First-principles data

Within DFT-r2SCAN, Y2RhGe2 (space group C2/m) is found to have a lightness in the CIE L*a*b* color space of 72, a CIE 1976 a* coordinate of 2, a b* value of 0.00 and a CIELAB chroma of 2.
Zr3Cu4Si2 (space group P-62m) was studied in DFT-r2SCAN (remark: doubtful), where its ρ(300 K) equals 76.1 μΩ-cm.
TiAlGe (space group P4/nmm) was studied in DFT-r2SCAN, where its V_zz(Ti) equals 1.57 ×10²¹ V/m², its electric field gradient asymmetry η at the titanium nucleus equals 0.00, its modulus of the titanium nuclear quadrupole coupling e²Qq/h equals 9.39 MHz, its highest-frequency Ti NQR line equals 2.01 MHz, its V_zz(Al) equals -3.17 ×10²¹ V/m² and its electric field gradient asymmetry η at the aluminum nucleus equals 0.00.
Within DFT-r2SCAN, WMo3 (space group Immm) is found to have an unscreened Drude plasma frequency ħω_p of 8.02 eV, a smallest eigenvalue of the unscreened plasma frequency tensor of 7.94 eV, a lowest plasmon energy of 11.02 eV, a solar energy absorption of an opaque layer of 35 %, a daylight transmission at 10 nm thickness of 14 % and a spectral width of the hyperbolic regime of 0.00 eV.
A vacancy–vacancy defect pair (V_O–V_Sc) in cubic scandium(III) oxide (space group Ia-3) was studied in DFT-HSE06, where its metastable trap level E_t − E_v (+/0) equals 1.21 eV, its metastable trap depth E_c − E_t (+/0) equals 4.49 eV, its metastable trap level E_t − E_v (0/-) equals 1.35 eV and its metastable trap depth E_c − E_t (0/-) equals 4.35 eV.
Within DFT (LDA), Rb2NaZrOF5 (space group I4mm) (remark: doubtful) is found to have a hole effective mass (harmonic mean over directions) of 3.582 m_0.
Free carriers (electrons) in Zn7P10 (space group Fdd2) was studied in HSE06+SOC, where its Seebeck coefficient at 600 K and a carrier concentration of 1e+18 cm⁻³ equals -598 μV/K, its Seebeck coefficient at 600 K and a carrier concentration of 1e+19 cm⁻³ equals -401 μV/K and its Seebeck coefficient at 600 K and a carrier concentration of 1e+20 cm⁻³ equals -214 μV/K.
Within DFT-r2SCAN, La3Pd4Cu2 (space group C2/m) is found to have a plasma frequency of 3.37 eV, an rms Fermi velocity ⟨v_F²⟩^(1/2) of 5.05 ×10⁵ m/s, an interconnect figure of merit ρλ of 23.0 ×10⁻¹⁶ Ω m², a minimum plasma frequency of 2.82 eV, a largest principal plasma frequency of 3.63 eV and a ρ_0λ along the best axis of 19.5 ×10⁻¹⁶ Ω m².
Within DFT-PBEsol, Mg3Al2O6 (space group R3m) is found to have an ε_s of 10.1.
Interstitial H in BaIn2O4 (space group P21/c) (in the growth that favours it most) was studied in r2SCAN with HSE06 band edges, where its charge-state +1 formation energy (E_F at the VB maximum) equals -1.70 eV, its charge-state 0 formation energy (E_F at the VB maximum) equals 1.00 eV and its charge-state -1 formation energy (E_F at the VB maximum) equals 4.41 eV.
Within DFT-HSE06, Bi2MgO4 (space group C2/m) is found to have a calculated minimum direct energy gap of 3.74 eV.
Within DFT-r2SCAN, La2Mg4RhIr (space group Amm2) is found to have a real permittivity ε′ at 633 nm of 1.8 and an absorptive part ε_2 of the complex permittivity for 633 nm light of 18.
The (10-10) surface of Ba3InRu2O9 (space group P63/mmc) was studied in DFT-r2SCAN, where its surface ionization potential (IP) equals 4.13 eV.
Within vdW-DF2, ordered MgYRh2Sn0.5Si1.5 (space group C2/m) (remark: doubtful: it includes the strain energy of another functional's geometry) is found to have a formation energy of -0.63 eV/atom.
Re2Mn4Fe8Si4Bi5 (space group Cmmm) was studied in DFT-r2SCAN, where its elastic shear modulus equals 32 GPa and its Young's modulus E equals 85 GPa.
Na2CdSe2 (space group P3m1) was studied in r2SCAN+rVV10, where its mean atomic volume equals 24.6 A^3/atom.
Within DFT-r2SCAN, Ti2GeO6 (space group P42/mnm) (remark: has imaginary modes) is found to have a min. phonon freq. (imag. as negative) of -46 cm-1 and a phonon cutoff frequency of 817 cm-1.
LaYSb (space group P4/nmm) was studied in r2SCAN+rVV10, where its mean imaginary part of the interband dielectric function from 800 to 2500 nm equals 18.
Within DFT-PBEsol, V6IrCo (space group I4/mmm) is found to have a mean atomic volume of 12.7 A^3/atom.
Within r2SCAN+rVV10, Si-B-O-N glass (cation ratio Si:B = 55:45, N/(N+O) = 0.55) (remark: a learned potential made the glass) is found to have a harmonic specific heat at 500 K of 1.07 J/g·K and a harmonic specific heat at 600 K of 1.16 J/g·K.
GaB2As2Sb (space group Imm2) was studied in DFT-PBEsol, where its mean atomic volume equals 17.5 A^3/atom.
Cs2Bi2Al2O7 (space group P-3m1) was studied in DFT-r2SCAN, where its V_zz(Cs) equals 4.45 ×10²¹ V/m², its electric field gradient asymmetry η at the cesium nucleus equals 0.00, its modulus of the cesium nuclear quadrupole coupling e²Qq/h equals 0.369 MHz, its highest-frequency Cs NQR line equals 0.079 MHz, its V_zz(Bi) equals -50.4 ×10²¹ V/m² and its electric field gradient asymmetry η at the bismuth nucleus equals 0.00.
Within r2SCAN+U, CaFeO2Cl (space group C2/m) (at T = 600 K) is found to have a lattice thermal conductivity of 2.6 W/m·K, a κ_L (isotopically pure) of 2.6 W/m·K, a lattice thermal conductivity at a crystallite size of 100 nm of 2.2 W/m·K, a lattice component of thermal diffusivity of 1.1 mm²/s, an isochoric heat capacity Cv of 2.42 MJ/(m³ K) and a heat-capacity-weighted relative anharmonic linewidth (% of phonon frequency) of 4.6.
Li2SrNpSe4 (space group P2/m) was studied in DFT-r2SCAN, where its electron effective mass equals 8.20 m_0.
Within r2SCAN+U, Bi2Mg7O10 (space group P21) is found to have an elastic shear modulus of 71 GPa and a Young's modulus E of 171 GPa.
Na2NpTeO7 (space group Ama2) was studied in DFT-r2SCAN, where its mean atomic volume equals 13.3 A^3/atom.
Within r2SCAN+U, ZnNiF5 (space group P21/c) is found to have an electron effective mass of 3.20 m_0.
The neutral Rh vacancy (V_Rh) in Mg3RhPt2 (space group P-3m1) (48-atom simulation cell, with respect to the elemental phases) was studied in OFR2 (remark: doubtful: it includes the strain energy of another functional's geometry), where its defect formation energy equals 0.87 eV.
Within DFT-r2SCAN, ZrAs2O7 (space group P21/c) is found to have a nearest-neighbour bond length d(As–O) of 1.66 Å and a nearest-neighbour bond length d(Zr–O) of 2.06 Å.
Ti12Sb3Te (space group Pmmm) was studied in DFT-r2SCAN, where its number of 5s electrons per tellurium atom in filled states equals 1.6, its occupied Te 5s band centre relative to E_F equals -13.35 eV, its number of 5p electrons per tellurium atom in filled states equals 4.3 and its occupied Te 5p band centre relative to E_F equals -5.38 eV.
Mg6CrN5 (space group P63/mcm) was studied in DFT-HSE06, where its calculated energy gap equals 2.15 eV.
Within r2SCAN+rVV10, Ba6Bi3P (space group P21/c) is found to have an elastic shear modulus of 9.6 GPa, a Young's modulus E of 25.5 GPa, a Poisson's ratio of 0.33, a ρ of 5.31 g/cm^3, a bulk modulus of 24.0 GPa and an elastic anisotropy (universal index) of 0.63.